Ba2HfO4 (I4/mmm), under biaxial strain of -1% in the (110) plane by DFT-PBEsol -> E_strain 2.567 meV atom⁻¹, half-trace of the in-plane stress tensor (compression negative) -2.377 GPa
Ba3Au2Zn2P4 (P-3m1), under biaxial strain of -3% in the (0001) plane by optPBE-vdW (remark: doubtful) -> E_strain 16.72 meV atom⁻¹
211 MAX phase Nb2AlC, +3.6% strain along the [11-20] axis, no transverse cell relaxation by PET-MAD-S 1.6 (machine-learned potential) -> E_strain 16.63 meV atom⁻¹, longitudinal stress in uniaxial tension (+) or compression (−) 9.756 GPa
Ag2CdGeTe2Se2 (C2), -1.5% biaxial strain in the (100) plane by DFT (LDA) -> E_strain 1.555 meV atom⁻¹, half-trace of the in-plane stress tensor (compression negative) -0.606 GPa
Rb2KTlI4 (P2/m), uniaxial strain ∥ [100]: +1.2% by DFT-PBEsol -> E_strain 0.202 meV atom⁻¹, longitudinal stress in uniaxial tension (+) or compression (−) 0.121 GPa
CuAgHgSnS4 (I-4), (001) in-plane biaxial strain of +2.25%, no out-of-plane cell relaxation by DFT-PBEsol -> E_strain 9.729 meV atom⁻¹, half-trace of the in-plane stress tensor (compression negative) 2.950 GPa
Co4CuAl5 (R-3m), +3% biaxial strain in the (0001) plane, other dimensions held by EAM (force field) -> E_strain 15.59 meV atom⁻¹, half-trace of the in-plane stress tensor (compression negative) 5.158 GPa
tetragonal STO, (001) in-plane biaxial strain of -3%, no out-of-plane cell relaxation by DFT-PBEsol -> E_strain 30.37 meV atom⁻¹, half-trace of the in-plane stress tensor (compression negative) -14.22 GPa
Cd6S2SeTe3 (P3m1), +2% strain along the [0001] axis, no transverse cell relaxation by Stillinger-Weber (force field) -> E_strain 3.315 meV atom⁻¹, longitudinal stress in uniaxial tension (+) or compression (−) 1.774 GPa
L21 TiCo2Al, uniaxial strain ∥ [001]: +2% by DFT (LDA) (remark: doubtful) -> E_strain 1.046 meV atom⁻¹, longitudinal stress in uniaxial tension (+) or compression (−) 0.037 GPa
YMn3Ga9 (C2/m), +3% strain along the [001] axis, no transverse cell relaxation by PET-OMat-S (machine-learned potential) -> E_strain 5.388 meV atom⁻¹, longitudinal stress in uniaxial tension (+) or compression (−) 3.492 GPa
Al6N5As (R3), under biaxial strain of -1% in the (0001) plane by DFT-PBEsol -> E_strain 2.825 meV atom⁻¹, half-trace of the in-plane stress tensor (compression negative) -3.757 GPa